- amorphous Si₈B₉C₇₈N₅ (3.133 g/cc): r²SCAN+rVV10 (remark: a learned potential made the glass; the glass is under strong stress) harmonic specific heat at 500 K 1.19 J/g·K, harmonic specific heat at 600 K 1.34 J/g·K
- LaAlTe₃ (Pnma): r²SCAN+rVV10 electric field gradient Vzz at La -4.55 ×10²¹ V/m², La-site field-gradient asymmetry parameter 0.46, absolute value of the nuclear quadrupole coupling constant of lanthanum 22.7 MHz, highest NQR transition frequency for La 4.75 MHz, electric field gradient Vzz at Al 2.11 ×10²¹ V/m², Al-site field-gradient asymmetry parameter 0.23
- Ni₃S₂ (101̄1)/CuScO₂ (112̄0) interface: r²SCAN+rVV10 with HSE06 band edges (remark: this method failed a lab check: a barrier's change between two metals on one substrate) Schottky barrier to the conduction band 2.53 eV, Schottky barrier to the valence band 1.12 eV
- Sc₃SiN₂ (P6₃/mmc): r2SCAN meta-GGA formation energy from the elements -1.65 eV per atom
- a-SiAlMgBON (26.1 at.% Si, 6.4 at.% Al, 5.6 at.% Mg, 4.7 at.% B, 22.3 at.% O and 34.9 at.% N): r²SCAN+rVV10 (remark: a learned potential made the glass) longitudinal sound velocity vl 8.50 km/s, transverse speed of sound 4.86 km/s
- Sr₂PtAu (Amm2): DFT (PBEsol) lowest zone-center optical phonon frequency (negative if imaginary) 63.99 1/cm
- Fe₂ZrO₅ (Cmcm), for T = 600 K: r²SCAN+U κL 3.5 W/(m K), kL (no isotope scattering) 3.5 W/(m K), polycrystalline lattice thermal conductivity (100 nm grain size) 2.6 W/(m K), lattice contribution to the thermal diffusivity 1.1 mm²/s, CV/V 3.10 MJ/(m³ K), heat-capacity-weighted relative anharmonic linewidth (% of phonon frequency) 7.5
- NaLiPdO₂ (Imm2): HSE06 hybrid DFT calculated smallest direct band-gap energy Eg,dir 3.82 eV, calculated band gap including spin-orbit coupling 3.14 eV
- TlSrVO₄ (P2₁2₁2₁): DD-r²SCANH with spin-orbit coupling calculated bandgap energy 5.08 eV
- AgCrO₄ (C2/m): r²SCAN+rVV10 shifted to the HSE06 gap long-wavelength index of refraction 2.47, electronic contribution to the dielectric constant 6.09, real part of the complex refractive index at 589 nm 2.80, long-wavelength Δn 0.620, birefringence at a wavelength of 589 nm 1.481, E_onset (direct absorption, α = 1/μm) 1.99 eV
- BaPd₅ (P6/mmm): Meep, on r²SCAN wire-grid polarisation extinction ratio for 365 nm light 21.9 dB, wire-grid transmittance T at λ = 365 nm 65 %
- SrAg₂Al (R3̄m): r2SCAN meta-GGA ε″ (interband, 0.5 eV) 20, ε″ (interband, 0.75 eV) 13, ε″ (interband, 1 eV) 17, ε″ (interband, 1.25 eV) 16, ε″ (interband, 1.5 eV) 8.6, ε″ (interband, 2 eV) 4.2
- MnV(P₂O₇)₂ (P1): r²SCAN+U and HSE06 centre of the most intense infrared absorption band 974 1/cm, intensity of the strongest IR band 4467 km/mol, total IR intensity 28871 km/mol, maximum polar LO phonon wavenumber 1283 1/cm
- BaMgAu₂Al (I4̄m2): r2SCAN meta-GGA ρλ figure of merit along the worst transport axis 32.6 ×10⁻¹⁶ Ω m²
- CaLaRuCu (Amm2): vdW-DF-C09 volume per atom 22.1 A^3/atom
- HfNbZn2 (P4/mmm), Ta substituting for Hf, 1 in 8: r²SCAN+SOC DOS within ~0.4 eV of EF 0.546 states/eV per atom